Simulation summary

Cr$_2$SeSBr$_2$ in Pmm2 was studied in r²SCAN+rVV10 shifted to the HSE06 gap, where its calculated onset above band gap equals 0.00 eV, its direct absorption at 589 nm equals 17 per μm and its efficiency of an ideal solar cell 0.5 μm thick by direct absorption equals 33.4 %.